1. monoclinic Cl6CsK3Rb2 (No. 12): r²SCAN+rVV10 hole mass (at 16° from c) 4.0 m_e, hole mass (along b) 4.9 m_e, hole mass (at 16° from the normal to the bc plane) 5.5 m_e
2. I-42d ZnGeAs2(110) on Fm-3m SrF2(110): r²SCAN+rVV10 with HSE06 band edges valence offset (film less substrate) 5.65 eV, conduction offset (film less substrate) -2.40 eV
3. orthorhombic Ca2MnO5Zn (No. 36): r²SCAN+U field gradient Vzz (Zn) 9.53 ×10²¹ V/m², field gradient's asymmetry (Zn) 0.86, quadrupole coupling size (Zn) 28.1 MHz, highest NQR line (Zn) 7.60 MHz, field gradient Vzz (Mn) -5.80 ×10²¹ V/m², field gradient's asymmetry (Mn) 0.58
4. tetragonal CuIn3Sb2Te2 (No. 115): DFT (PBEsol) volume 32.1 Å³/atom
5. tetragonal GaIrSr (No. 129), (001) surface, outermost layer Sr, subsurface Ga: r2SCAN meta-GGA surface energy 0.28 J/m2
6. triclinic Ag6BiF12 (No. 2): r2SCAN meta-GGA elastic constant (C45) -0.5 GPa, elastic constant (C46) -1.6 GPa, elastic constant (C56) -0.1 GPa
7. monoclinic O8PbPuV2 (No. 12): r²SCAN+U energy above hull 28 meV/atom, density 5.76 g/cm³
8. CoS2(100)/NaInS2(10-14) interface: r²SCAN+rVV10 (remark: this method failed a lab check: work of separation) work of separation 0.642 J/m²
9. KCaCl3 (Pm-3m): r²SCAN+SOC valence split off energy 0.064 eV, valence spin splitting 0.00 meV, valence spin splitting coefficient α 0.00 eV Å, conduction spin splitting 0.00 meV, conduction spin splitting coefficient α 0.00 eV Å
10. rhombohedral GeO3Sn (No. 148), atomically thin sheet, 2-layer-thick film: r²SCAN+rVV10 hole mass (harmonic mean over directions) 1.898 m_e
11. orthorhombic AlBS3 (No. 36), T = 600 K: r²SCAN+rVV10 cubic forces at classical thermal displacements percent of harmonic 20, four phonon percent of heat carrying phonons scattering 6, tunnelling percent of conductivity 3
12. orthorhombic Co2IrZr3 (No. 65): r2SCAN meta-GGA mean Bader charge (Zr) 1.47 e, mean Bader charge (Co) -1.15 e, mean Bader charge (Ir) -2.11 e